First-principles data

K2Cu2(SO4)3 (P212121) by r2SCAN+U -> hull distance 0.0 meV per atom, D_calc 3.05 g/cm3
Sr2CaP2 (Cmc21) by r2SCAN and r2SCAN+rVV10 -> n (E ∥ a) 2.522, index of refraction for b-polarized light 2.511, nc 2.541
Cu2Ge3O8 (C2/m) by r2SCAN+U -> hull distance 61 meV per atom, D_calc 5.87 g/cm3
LaCo2B2N (I4/mmm) by r²SCAN -> 5d-projected electron count per La site in the occupied bands 1.8, EF-referenced center of mass of the occupied La 5d partial DOS -3.29 eV, 4f-projected electron count per La site in the occupied bands 0.3, EF-referenced center of mass of the occupied La 4f partial DOS -2.27 eV, 3d-projected electron count per Co site in the occupied bands 7.9, EF-referenced center of mass of the occupied Co 3d partial DOS -1.56 eV
hexagonal Li3P, Cu_{Li}, Wyckoff position 2b at (0, 0, 0.25), most favourable chemical potential limit for the defect by r2SCAN with HSE06 band edges -> formation energy in the +2 charge state with the Fermi level at the valence band maximum 0.93 eV, formation energy in the +1 charge state with the Fermi level at the valence band maximum 0.33 eV, formation energy in the 0 charge state with the Fermi level at the valence band maximum 0.16 eV
TaBe (Cmcm) by r²SCAN -> bare conduction-electron plasma energy Ep 5.29 eV, lowest principal unscreened plasma frequency 4.64 eV, energy of the lowest-lying plasmon 20.39 eV, localized surface plasmon resonance quality factor −ε1/ε2 at 633 nm 0.17, solar absorptance at zero transmittance 42 %, visible transmittance T_vis at a film thickness of 10 nm 44 %
NiP2O6 (C2/c) by r2SCAN+U -> Ni root mean square displacement (1D RMSD) at 0 K 0.039 Å, P root mean square displacement (1D RMSD) at 0 K 0.039 Å, O root mean square displacement (1D RMSD) at 0 K 0.056 Å
NbGaAl (Cmcm) by r²SCAN -> average imaginary part of the interband relative permittivity (800–2500 nm) 22